Crystal & Space group & Theory & Volume of the conventional unit cell (12 atoms) [Å³] \\
\hline
Sc2CoIrSi2 & Pmc21 & r2SCAN & 183.2 \\